RbMgBi (space group P4/nmm), -2.25% biaxial strain in the (110) plane, other dimensions held by mBEEF => calculated band gap 0.79 eV
LaCoGe2 (space group Cmcm) by r2SCAN => Co NQCC (absolute value) 22.5 MHz, highest-frequency Co NQR line 4.72 MHz